ZnBe3Se4 (#156), carriers: holes | PBEsol, with the gap widened to HSE06's | ion-clamped dielectric constant (E_g increased to the HSE06 value): 5.7 | ε_static (E_g widened to the HSE06 value): 7.7
2H-tungsten diselenide | PBEsol, with the gap widened to HSE06's | ion-clamped dielectric constant (E_g increased to the HSE06 value): 11.0 | ε_static (E_g widened to the HSE06 value): 11.2